First-principles data

| Crystal | Space group | System | Theory | Remark | Result |
|---|---|---|---|---|---|
| cadmium pertechnetate (CdTc2O8) | P-3m1 | - | r²SCAN+rVV10 | - | cadmium 4d occupation number per atom 9.9; Cd 4d-band center vs. VBM (occupied states) -5.48 eV; technetium 4d occupation number per atom 4.2; Tc 4d-band center vs. VBM (occupied states) -4.13 eV; oxygen 2p occupation number per atom 4.7; O 2p-band center vs. VBM (occupied states) -1.78 eV |
| CdCa2As2 | Cmc2_1 | - | r²SCAN + spin-orbit coupling | - | intrinsic Seebeck coefficient at 900 K -248 μV/K |
| Sn2CaO4 | Imma | - | r²SCAN | - | max. polar LO freq. 641 cm⁻¹ |
| GaAl3O6 | P-1 | Ga on Al's site, site 2i at 0.2 0.7 0.18, in the growth that favours it most | r²SCAN with HSE06 band edges | - | defect formation energy at mid-gap 0.05 eV |
| VZrI6 | P-31m | - | r²SCAN+U+rVV10 | - | average electron effective mass 2.50 m0 |
| Al4MnCdSe8 | P-4 | - | r²SCAN+rVV10 | - | ΔHf -1.0 eV/atom |
| ZrGeAs | Pnma | - | r²SCAN | - | density of electronic states at εF 0.49 per eV per atom |
| AuFeSr2O6 | C2/m | - | r²SCAN+U | - | electron effective mass at 5° from the normal to the bc plane 0.54 m0; electron effective mass along b 0.67 m0; electron effective mass me* at 5° from c 0.72 m0 |
| magnesium hafnate (MgHfO3) | R3c | valence-band holes | r²SCAN + spin-orbit coupling | - | thermoelectric power (TEP) at 300 K with doping of 1e+18 per cubic centimetre 741 μV/K; thermoelectric power (TEP) at 300 K with doping of 1e+19 per cubic centimetre 543 μV/K; thermoelectric power (TEP) at 300 K with doping of 1e+20 per cubic centimetre 348 μV/K; thermoelectric power (TEP) at 300 K with doping of 1e+21 per cubic centimetre 179 μV/K |
| Ti7LaO12 | Im-3 | on the lattice of LaMn7O12 | HSE | - | largest atomic spin magnetic moment 1.319 μ_B |
| PdSeBr2 | P-1 | - | r²SCAN+rVV10 | - | calculated direct band gap 1.19 eV |
| VCs2F6 | Cmcm | - | r²SCAN+U | - | saturation magnetization 0.071 T |
| melilite-type Be2La2GeO7 | - | at 600 K | r²SCAN | - | cutoff frequency for 50% of the phonon heat transport 56 cm⁻¹; cutoff frequency for 90% of the phonon heat transport 167 cm⁻¹ |
| CrMnSbF6 | C2/c | - | r²SCAN+U | - | average QTAIM charge of Mn 1.66 e; average QTAIM charge of Cr 1.58 e; average QTAIM charge of Sb 1.59 e; average QTAIM charge of F -0.81 e |
| erbium pyrogermanate (Er2Ge2O7) | - | self-trapped electron polaron | r²SCAN | - | trapping energy E_trap 0.24 eV; trap level below the conduction band edge 2.36 eV; strain energy of the distorted lattice 2.12 eV |
| Co7W | Fm-3m | - | r²SCAN | - | Im ε_inter at ħω = 0.5 eV 63; Im ε_inter at ħω = 0.75 eV 55; Im ε_inter at ħω = 1 eV 62; Im ε_inter at ħω = 1.25 eV 57; Im ε_inter at ħω = 1.5 eV 53; Im ε_inter at ħω = 2 eV 39 |
| BiSr2PO6 | Cmc2_1 | - | MACE-MPA-0 (machine-learned potential) | without LO-TO splitting | top zone-centre optical mode 983 cm⁻¹ |
| hafnium diphosphide (HfP2) | Pnma | conduction-band electrons | r²SCAN + spin-orbit coupling | The undoped crystal's own electrons and holes change the coefficient by 10 μV/K or more up to 10²¹ per cm³ at 300 K, up to 10²¹ at 600 K and up to 10²¹ at 900 K, and the second set's often at heavier doping and lower temperature too. Those values hang on the overlap, and on giving electrons and holes the same relaxation time. r2SCAN can close a real gap. HSE06 gives these bands no gap | maximum S²σ/τ at 300 K 0.59 ×10¹⁰ W/(m K² s); maximum S²σ/τ at 600 K 3.4 ×10¹⁰ W/(m K² s); maximum S²σ/τ at 900 K 8.8 ×10¹⁰ W/(m K² s) |
| CuBa2LiO4 | P4/mmm | - | GGA-PBEsol | doubtful | directional harmonic mean hole mass ⟨1/mh*⟩⁻¹ 1.100 m0 |
| monolayer MoSTe stacked on monolayer W0.25Mo0.75Se2 | - | - | HSE06 with r²SCAN's spin-orbit shift | - | calculated Eg(Mo0.75W0.25Se2) 1.78 eV; calculated Eg(MoSTe) 1.49 eV |
| Zr6C4P | Cmcm | - | r²SCAN | - | bare Drude plasma energy 2.57 eV; minimum unscreened ħω_p over polarizations 1.57 eV; position of the lowest plasmon resonance 19.18 eV; total solar absorptance of an opaque surface 51 %; daylight transmittance of a 10 nm film 29 %; hyperbolic bandwidth 0.00 eV |
| Al2Ba2O5 | C2/m | - | HSE06+BSE | - | exciton binding energy (lowest direct state) 0.841 eV; energy of the first bright exciton 5.016 eV; index of refraction n at a wavelength of 589 nm accounting for electron-hole attraction 1.945 |
| Mg5LaCa4 | P4/mmm | - | r²SCAN | - | Fermi-level spin polarization 4 % |
| Ba2HoB2O6Cl | P2_1/m | - | r²SCAN | - | barium 5p occupation number per atom 5.9; Ba 5p-band center vs. VBM (occupied states) -10.80 eV; holmium 5d occupation number per atom 1.2; Ho 5d-band center vs. VBM (occupied states) -3.30 eV; boron 2p occupation number per atom 1.1; B 2p-band center vs. VBM (occupied states) -4.05 eV |